Simulation summary

crystal; symmetry; method; bulk modulus B_0 [GPa]
Cs₂PdC₂ (cesium palladium carbide); P-3m1; GGA-PBEsol; 33
GdWNiB₆ (gadolinium tungsten nickel boride); Imm2; r²SCAN; 230